Simulation summary

Within PBEsol+DMFT at 600 K with a fixed double counting, CoTe2 (P-3m1) (double counting: fixed, kelvin: 600) is found to have a magnetic-ion contribution to the states at the poorer edge of the DMFT gap (0 if there is no gap or a wide band sets it) of 0.00 %.

Within DFT (r2SCAN), tetragonal La$_{4}$Si$_{2}$O$_{7}$S$_{3}$ (I4$_{1}$/amd) is found to have an rms atomic displacement of lanthanum per Cartesian direction at 298 K of 0.078 Å, an rms atomic displacement of silicon per Cartesian direction at 298 K of 0.068 Å, an rms atomic displacement of oxygen per Cartesian direction at 298 K of 0.091 Å and an rms atomic displacement of sulfur per Cartesian direction at 298 K of 0.104 Å.

Within DFT (r2SCAN), cubic ordered Cd$_{0.125}$Zn$_{0.875}$Se (F$\bar{4}$3m) is found to have a powder d$_{eff}$ of 20.6 pm/V, a maximum second-order NLO coefficient d for co-polarized fundamental and SH waves of 28.2 pm/V, an optical index n of 2.539 and a Miller's delta of 0.128 pm/V.

Within DFT (r2SCAN), tetragonal NiPd$_{4}$AlAs (P4/mmm) is found to have an electronic DOS at the Fermi energy of 0.17 per eV per atom.